{"compound": "Sr6N2Te3", "space_group": "I4/mmm", "method": "HSE06 + spin-orbit coupling", "σa/τ (undoped, 900 K) [×10¹⁸ per Ω m s]": 0.00066, "σcc/τ at zero doping and T = 900 K [×10¹⁸ per Ω m s]": 0.00011}
{"compound": "CdCl2-type NiI2", "system": "at 300 K", "method": "r2SCAN+U+rVV10", "lattice contribution to the thermal conductivity parallel to a [W/mK]": 6.4, "lattice thermal conductivity κl in the b direction [W/mK]": 6.4, "lattice thermal conductivity along the c axis [W/mK]": 0.80}
{"compound": "monoclinic CaSi7N10", "space_group": "Pc", "method": "r2SCAN meta-GGA", "remark": "signs depend on the cell's orientation", "Pockels coefficient r33 [pm/V]": 2.93, "Pockels coefficient r13 [pm/V]": 2.41, "Pockels coefficient r53 [pm/V]": -1.92, "Pockels coefficient r23 [pm/V]": -1.72, "Pockels coefficient r11 [pm/V]": 0.90, "Pockels coefficient r51 [pm/V]": 0.62}
{"compound": "rhombohedral HfBaP2", "space_group": "R-3m", "method": "r2SCAN meta-GGA", "elastic tensor component C11 [GPa]": 131, "elastic tensor component C12 [GPa]": 36.3, "elastic tensor component C13 [GPa]": 51.8, "elastic tensor component C33 [GPa]": 157, "elastic tensor component C44 [GPa]": 61.7, "elastic tensor component C14 [GPa]": 22.4}